Computed values

Co$_3$RuSi$_8$ in R$\bar{3}$m
functional: DFT (r2SCAN)
unit cell volume (hexagonal axes, 36 atoms): 470.5 Å³

Ag$_2$InLu in I4/mmm
functional: DFT (PBEsol)
unit cell volume: 157.4 Å³
number of atoms in the cell: 8
volume per atom: 19.68 Å³